First-principles data

tetragonal Ge1 Si5 (I-4m2) by PBE -> cell volume V (12 atoms) 252.2 Å³
hexagonal Al1 C2 O1 Ti4 (P-6m2) by r2SCAN+rVV10 -> cell volume V 94.28 Å³, number of atoms in the cell 8, volume per atom 11.79 Å³